DFT results

PBEsol predicts that Pb$_{3}$SnS$_{4}$ (space group C2/c, No. 15) has an average volume per atom of 25 A^3/atom.

WC predicts that AgInTeSe (space group I2$_{1}$2$_{1}$2$_{1}$, No. 24) has an average volume per atom of 31 A^3/atom.